formula & space group & theory & result \\
\hline
α-BaCu2Se2 & - & DFT-r2SCAN & elastic constant C44 30.5 GPa; elastic constant C55 29.3 GPa; elastic constant C66 36.9 GPa \\
tetragonal Ca1 In6 La1 & P4/mmm & DFT-r2SCAN & elastic constant C11 77.0 GPa; elastic constant C12 34.3 GPa; elastic constant C13 33.3 GPa; elastic constant C33 78.0 GPa; elastic constant C44 30.8 GPa; elastic constant C66 28.5 GPa \\
FePd2 & P-3m1 & DFT-r2SCAN & elastic constant C11 267 GPa; elastic constant C12 126 GPa; elastic constant C13 121 GPa; elastic constant C33 314 GPa; elastic constant C44 54.8 GPa; elastic constant C14 -24.7 GPa \\
monoclinic As1 Au1 Se1 & P2_1/c & r2SCAN+rVV10 & elastic constant C11 157 GPa; elastic constant C12 18.9 GPa; elastic constant C13 16.4 GPa; elastic constant C22 124 GPa; elastic constant C23 28.4 GPa; elastic constant C33 34.2 GPa \\
triclinic Au5 La1 S4 & P-1 & DFT-r2SCAN & elastic constant C44 12.1 GPa; elastic constant C55 13.0 GPa; elastic constant C66 22.4 GPa; elastic constant C14 -5.4 GPa; elastic constant C15 5.3 GPa; elastic constant C16 -3.2 GPa \\
monoclinic Cr1 Rh2 Te4 & C2/m & DFT-r2SCAN & elastic constant C46 1.7 GPa \\
orthorhombic B3 Mn8 Si2 & Pmmn & DFT-r2SCAN & elastic constant C11 244 GPa; elastic constant C12 117 GPa; elastic constant C13 96.1 GPa; elastic constant C22 310 GPa; elastic constant C23 61.6 GPa; elastic constant C33 279 GPa \\
triclinic C12H13N3S & P-1 & r2SCAN+rVV10 & elastic constant C11 20.4 GPa; elastic constant C12 8.9 GPa; elastic constant C13 5.3 GPa; elastic constant C22 16.8 GPa; elastic constant C23 4.7 GPa; elastic constant C33 38.3 GPa \\
hexagonal Na1 P1 Sr1 & P-62m & r2SCAN+rVV10 & elastic constant C11 79.4 GPa; elastic constant C12 20.5 GPa; elastic constant C13 21.8 GPa; elastic constant C33 95.2 GPa; elastic constant C44 35.2 GPa \\
orthorhombic K2Se3 (potassium triselenide) & Cmc2_1 & r2SCAN+rVV10 and r2SCAN & elastic constant C11 44.9 GPa; elastic constant C12 14.7 GPa; elastic constant C13 10.8 GPa; elastic constant C22 30.5 GPa; elastic constant C23 12.0 GPa; elastic constant C33 32.3 GPa \\
triclinic Cd3 H12 Ir2 & P1 & DFT-r2SCAN & elastic constant C24 4.6 GPa; elastic constant C25 -4.5 GPa; elastic constant C26 -1.4 GPa; elastic constant C34 9.1 GPa; elastic constant C35 -3.2 GPa; elastic constant C36 -3.8 GPa \\
monoclinic Ag3 Ir2 Li1 O6 & C2/m & DFT-r2SCAN & elastic constant C46 0.2 GPa \\
tetragonal B2 In1 Ru5 Zr2 & P4/mbm & DFT-r2SCAN & elastic constant C11 345 GPa; elastic constant C12 193 GPa; elastic constant C13 150 GPa; elastic constant C33 410 GPa; elastic constant C44 115 GPa; elastic constant C66 115 GPa \\
monoclinic As2 P3 Se1 Y6 & C2/m & DFT-r2SCAN & elastic constant C46 -8.6 GPa \\
tetragonal Hf1 Ir2 Mn1 & P4/mmm & DFT-r2SCAN & elastic constant C11 308 GPa; elastic constant C12 135 GPa; elastic constant C13 195 GPa; elastic constant C33 336 GPa; elastic constant C44 127 GPa; elastic constant C66 146 GPa \\
triclinic O12 Ti6 V1 & P-1 & r2SCAN+U & elastic constant C11 278 GPa; elastic constant C12 150 GPa; elastic constant C13 187 GPa; elastic constant C22 332 GPa; elastic constant C23 127 GPa; elastic constant C33 306 GPa \\
AlAsO4 & I-4 & DFT-r2SCAN & elastic constant C11 59.0 GPa; elastic constant C12 -14.0 GPa; elastic constant C13 17.8 GPa; elastic constant C33 52.4 GPa; elastic constant C44 16.2 GPa; elastic constant C66 19.0 GPa \\
rhombohedral Cu1 S3 Sb1 & R-3 & r2SCAN+rVV10 & elastic constant C15 -3.0 GPa \\
trigonal Bi2 Li3 Tb1 & P-3m1 & DFT-r2SCAN & elastic constant C11 92.0 GPa; elastic constant C12 17.2 GPa; elastic constant C13 19.0 GPa; elastic constant C33 82.6 GPa; elastic constant C44 33.2 GPa; elastic constant C14 -15.0 GPa \\
cubic N3 O1 Ti4 & Pm-3m & DFT-r2SCAN & elastic constant C11 606 GPa; elastic constant C12 123 GPa; elastic constant C44 143 GPa \\
triclinic Gd2Ge2O7 (gadolinium pyrogermanate) & P1 & DFT-r2SCAN & elastic constant C11 197 GPa; elastic constant C12 80.7 GPa; elastic constant C13 64.4 GPa; elastic constant C22 228 GPa; elastic constant C23 88.1 GPa; elastic constant C33 209 GPa \\
Ba2Zn3InGe4 & P-4m2 & DFT-r2SCAN & elastic constant C11 90.9 GPa; elastic constant C12 50.0 GPa; elastic constant C13 32.8 GPa; elastic constant C33 105 GPa; elastic constant C44 44.8 GPa; elastic constant C66 34.2 GPa \\
Sr2MnN3 & P-1 & DFT-r2SCAN & elastic constant C45 -1.0 GPa; elastic constant C46 -0.3 GPa; elastic constant C56 -7.5 GPa \\
triclinic Fe1 In2 Se1 Te3 & P1 & r2SCAN+rVV10 & elastic constant C44 22.4 GPa; elastic constant C55 21.5 GPa; elastic constant C66 24.7 GPa; elastic constant C14 0.1 GPa; elastic constant C15 2.5 GPa; elastic constant C16 -1.9 GPa \\
hexagonal Au1 Ir1 Pt1 Zn3 Zr3 & P-6 & DFT-r2SCAN & elastic constant C11 239 GPa; elastic constant C12 116 GPa; elastic constant C13 126 GPa; elastic constant C33 175 GPa; elastic constant C44 73.2 GPa \\
monoclinic SmNbO4 (samarium niobate) & C2/c & DFT-r2SCAN & elastic constant C46 3.1 GPa \\
tetragonal Pb4ZrTi3O12 (PZT 25/75) & I4mm & DFT-r2SCAN & elastic constant C11 231 GPa; elastic constant C12 93.8 GPa; elastic constant C13 73.4 GPa; elastic constant C33 54.6 GPa; elastic constant C44 45.4 GPa; elastic constant C66 94.1 GPa \\
orthorhombic Fe4 Si1 Y1 & Cmmm & DFT-r2SCAN & elastic constant C44 70.3 GPa; elastic constant C55 89.0 GPa; elastic constant C66 79.5 GPa \\
NiO2 & P63mc & r2SCAN+U+rVV10 & elastic constant C11 396 GPa; elastic constant C12 96.8 GPa; elastic constant C13 24.1 GPa; elastic constant C33 48.7 GPa; elastic constant C44 13.6 GPa \\
α-RhBi4 & - & r2SCAN+rVV10 & elastic constant C11 56.6 GPa; elastic constant C12 41.3 GPa; elastic constant C44 24.0 GPa \\
triclinic C8H18Br4Si2 & P-1 & r2SCAN+rVV10 & elastic constant C24 -0.8 GPa; elastic constant C25 -0.7 GPa; elastic constant C26 1.4 GPa; elastic constant C34 -1.2 GPa; elastic constant C35 1.3 GPa; elastic constant C36 -1.2 GPa \\
monoclinic In5 Pd2 Sc4 & P2/m & DFT-r2SCAN & elastic constant C46 0.5 GPa \\